DFT results

When SrScPuO$_6$ (P$\bar{3}$1c, No. 163) is calculated with DFT-r2SCAN, the saturation magnetic polarisation J$_s$ is 0.085 T.
We ran DFT-r2SCAN on K$_2$InPuF$_8$ (I$\bar{4}$m2, No. 119) and found that its saturation magnetic polarisation J$_s$ is 0.32 T.
When Sc$_4$MgAgIn$_2$ (R$\bar{3}$m, No. 166) is calculated with DFT-r2SCAN, the saturation magnetic polarisation J$_s$ is 0.016 T and the degree of spin polarisation at the Fermi energy is 13 %.
We ran DFT-r2SCAN on Ni$_5$SbP (P4/mmm, No. 123) and found that its saturation magnetic polarisation J$_s$ is 0.048 T and its degree of spin polarisation at the Fermi energy is 5 %.
When Ni$_8$Pd$_2$Cu (P$\bar{1}$, No. 2) is calculated with DFT-r2SCAN, the saturation magnetic polarisation J$_s$ is 0.60 T and the degree of spin polarisation at the Fermi energy is -73 %.